First-principles data

crystal  space group  theory  ν_H  polycrystalline longitudinal elastic wave velocity v_l [km s⁻¹]  isotropic aggregate V_S [km s⁻¹]  Debye temperature (elastic) [K]
NaKS  F-43m  PBEsol  0.339  4.350  2.145  235.3
YAu₅  F4̄3m, No. 216  HSE06  0.436  3.122  1.052  132.4